Calculated properties

[DFT (r2SCAN)] scheelite-type sodium rhenate(VII), T/K = 300: median free path (heat carriers) = 3.7 nm, median speed (heat carriers) = 1.5 km/s
[DFT (r2SCAN)] PtGeS (Pca21), at 300 K: median free path (heat carriers) = 140 nm, median speed (heat carriers) = 2.6 km/s, median lifetime (heat carriers) = 51 ps
[DFT (r2SCAN)] Ca3IrO6 (P2_1/c), T/K = 300: median free path (heat carriers) = 24 nm, median speed (heat carriers) = 3.1 km/s, median lifetime (heat carriers) = 6.5 ps
[DFT (r2SCAN)] orthorhombic lithium titanium oxyphosphate, T/K = 300: median free path (heat carriers) = 10 nm, median speed (heat carriers) = 3.9 km/s, median lifetime (heat carriers) = 2.9 ps
[DFT (r2SCAN)] trisodium niobate (Na3NbO4) (C2/m), T/K = 300: median free path (heat carriers) = 17 nm, median speed (heat carriers) = 3.4 km/s, median lifetime (heat carriers) = 3.8 ps
[DFT (r2SCAN)] Zr3WN6 (Cmc21), at 300 K: median free path (heat carriers) = 45 nm, median speed (heat carriers) = 3.2 km/s, median lifetime (heat carriers) = 12 ps
[DFT (r2SCAN)] TaVO5 (P4/n), at 600 K: median free path (heat carriers) = 6.9 nm, median speed (heat carriers) = 2.7 km/s, median lifetime (heat carriers) = 2.9 ps
[DFT (r2SCAN)] Ge3P4 (P-43m), T/K = 600: median free path (heat carriers) = 43 nm, median speed (heat carriers) = 2.6 km/s, median lifetime (heat carriers) = 15 ps